Within LDA, CdTiN$_{2}$ in No. 122 is found to have a volume of the conventional unit cell of 213.7 Å³ and a number of atoms in the cell of 16.

Cu$_{6}$MnNbSe$_{8}$ in No. 216 was studied in r2SCAN, where its volume of the conventional unit cell equals 1434 Å³, its number of formula units Z equals 4 and its volume per atom equals 22.40 Å³.

thallium arsenic selenide in No. 160 was studied in PBE+D3, where its volume of the conventional unit cell (hexagonal axes, 21 atoms) equals 600.2 Å³.

corundum-type titanium(III) oxide in No. 167 was studied in MACE-MPA-0 (machine-learned potential), where its volume of the conventional unit cell (hexagonal axes) equals 316.7 Å³ and its number of formula units Z equals 6.

Within PBEsol, CsMg2GaSe4 in I-42m is found to have a volume of the conventional unit cell of 447.7 Å³, a number of formula units Z of 2 and a volume per atom of 27.98 Å³.

LaCu$_{4}$Zn$_{2}$ in No. 139 was studied in r2SCAN, where its volume of the conventional unit cell equals 214.5 Å³ and its number of formula units Z equals 2.

Within HSE06, copper thiophosphate in No. 215 is found to have a volume of the conventional unit cell of 140.9 Å³, a number of formula units Z of 1 and a volume per atom of 17.61 Å³.

Within r2SCAN+rVV10, indium arsenide in No. 58 is found to have a volume of the conventional unit cell of 224.8 Å³, a number of formula units Z of 4 and a volume per atom of 28.10 Å³.

SrPt3Ga6 in P21/m was studied in r2SCAN, where its volume of the conventional unit cell (Z = 2) equals 382.0 Å³.

Within PBE+U, CsRbMnO$_{2}$ in No. 19 is found to have a volume of the conventional unit cell (Z = 4) of 571.8 Å³.

TiRh$_{2}$CuAl$_{8}$ in No. 65 was studied in PBE, where its volume of the conventional unit cell (24 atoms) equals 427.3 Å³ and its volume per atom equals 17.80 Å³.

Within r2SCAN+U+rVV10, NiKCsI₄ in P2₁/m is found to have a volume of the conventional unit cell (14 atoms) of 576.8 Å³.

Within r2SCAN, Sr$_{3}$Sc$_{2}$O$_{6}$ in No. 167 is found to have a volume of the conventional unit cell (hexagonal axes, 66 atoms) of 939.8 Å³.

LiCo$_{2}$Ge in No. 225 was studied in LDA, where its volume of the conventional unit cell (16 atoms) equals 165.1 Å³.

ordered Hf$_{0.5}$Zr$_{0.25}$Ti$_{0.25}$O$_{2}$ in No. 111 was studied in PBEsol, where its volume of the conventional unit cell equals 127.1 Å³ and its number of atoms in the cell equals 12.

HfSn$_{3}$S$_{8}$ in No. 164 was studied in r2SCAN+D3(BJ), where its volume of the conventional unit cell (Z = 1) equals 275.8 Å³.

Within r2SCAN, LaZrNO$_{2}$ in No. 24 is found to have a volume of the conventional unit cell (Z = 4) of 283.4 Å³.

4H-germanium was studied in CHGNet 0.3.0 (machine-learned potential), where its volume of the conventional unit cell equals 190.9 Å³ and its number of atoms in the cell equals 8.

Within PBEsol, Sr$_{2}$MgAl in No. 99 is found to have a volume of the conventional unit cell of 134.4 Å³, a number of atoms in the cell of 4 and a volume per atom of 33.60 Å³.

Within LDA, CoNi$_{3}$GeSi$_{3}$ in No. 6 is found to have a volume of the conventional unit cell (Z = 1) of 94.27 Å³ and a volume per atom of 11.78 Å³.

Mo₂FeCsO₈ in P-3m1 was studied in PET-OMat-S (machine-learned potential), where its volume of the conventional unit cell (Z = 1) equals 232.0 Å³.

Within PBEsol, LiMnAu$_{2}$ in No. 225 is found to have a volume of the conventional unit cell (Z = 4) of 240.6 Å³ and a volume per atom of 15.04 Å³.

Ti$_{5}$Zn$_{2}$In in No. 139 was studied in r2SCAN, where its volume of the conventional unit cell equals 269.3 Å³ and its number of formula units Z equals 2.

Within PBEsol, TiTaNbMo3 in Cmm2 is found to have a volume of the conventional unit cell of 192.4 Å³, a number of atoms in the cell of 12 and a volume per atom of 16.03 Å³.

CaTcF$_{6}$ in No. 148 was studied in PET-MAD-S 1.6 (machine-learned potential), where its volume of the conventional unit cell (hexagonal axes) equals 439.4 Å³ and its number of formula units Z equals 3.

Within PBE+U, SnMnCsO₄ in Pna2₁ is found to have a volume of the conventional unit cell of 581.8 Å³ and a number of atoms in the cell of 28.

Within r2SCAN+rVV10, Fr$_{2}$K$_{5}$O$_{2}$Cl$_{3}$ in No. 139 is found to have a volume of the conventional unit cell (24 atoms) of 721.7 Å³.

AlB2N3 in P63mc was studied in r2SCAN+D4, where its volume of the conventional unit cell equals 88.48 Å³ and its number of formula units Z equals 2.

tetragonal zinc diphosphide was studied in HSE06, where its volume of the conventional unit cell (Z = 8) equals 479.8 Å³ and its volume per atom equals 19.99 Å³.

Within PBEsol, ordered CdSiP$_{0.5}$Sb$_{1.5}$ in No. 5 is found to have a volume of the conventional unit cell (16 atoms) of 435.9 Å³.

MgYIr$_{2}$Ga$_{2}$ in No. 164 was studied in HSE12s, where its volume of the conventional unit cell equals 104.9 Å³ and its number of atoms in the cell equals 6.

Y$_{3}$PdZn$_{3}$Si$_{2}$ in No. 189 was studied in r2SCAN, where its volume of the conventional unit cell (9 atoms) equals 172.6 Å³.